tetragonal Ba2LaCu3O6 [P4/mmm, tetragonal]
functional: DFT (r2SCAN)
unit cell volume: 182.6 Å³
number of atoms in the cell: 12

trigonal Li3LaAs2 [P-3m1, trigonal]
functional: r2SCAN+rVV10
unit cell volume: 114.4 Å³
number of formula units Z: 1

tetragonal MnFe4Pt15 [P4/mmm, tetragonal]
functional: DFT (PBEsol)
unit cell volume: 287.6 Å³
number of atoms in the cell: 20

cubic ZrOSe [P213, cubic]
functional: DFT (r2SCAN)
unit cell volume (12 atoms): 199.8 Å³

LiAlBiNbO6 [Pm]
functional: DFT (PBEsol)
unit-cell volume: 117.6 Å³
number of formula units Z: 1
volume per atom: 11.76 Å³

monoclinic MnCl6F2 [C2/m, monoclinic]
functional: r2SCAN+rVV10
cell volume V: 385.9 Å³
number of atoms in the cell: 18

monoclinic TlGdP2S6 [P21, monoclinic]
functional: r2SCAN+rVV10
unit cell volume (Z = 2): 466.6 Å³

trigonal silver aluminium sulfide [P3m1, trigonal]
functional: WC
unit cell volume: 71.78 Å³
number of atoms in the cell: 4

HfZr5N5 [C2/m]
functional: DFT (r2SCAN)
volume of the conventional unit cell: 287.8 Å³
number of formula units Z: 2

tetragonal SrMnPdGe2 [I-4m2, tetragonal]
functional: DFT (r2SCAN)
unit cell volume: 198.1 Å³
number of atoms in the cell: 10
volume per atom: 19.81 Å³

monoclinic WSnSe4 [Cm, monoclinic]
functional: rVV10
unit cell volume: 300.4 Å³
number of atoms in the cell: 12

CrMoO4 [C2/m]
functional: DFT (r2SCAN)
volume of the unit cell: 247.9 Å³
number of atoms in the cell: 24

rhombohedral Pt3Zn4 [R-3m, rhombohedral]
functional: DFT (PBEsol)
conventional cell volume (hexagonal axes): 317.6 Å³
number of atoms in the cell: 21

rhombohedral K3InCl6 [R-3, rhombohedral]
functional: BLYP
unit-cell volume (hexagonal axes): 1023 Å³
number of atoms in the cell: 30
volume per atom: 34.09 Å³

orthorhombic BaIrP [Cmce, orthorhombic]
functional: DFT (r2SCAN)
cell volume V (24 atoms): 594.7 Å³

cubic Fe2Rh6B [Fm-3m, cubic]
functional: DFT (r2SCAN)
unit cell volume: 471.6 Å³
number of atoms in the cell: 36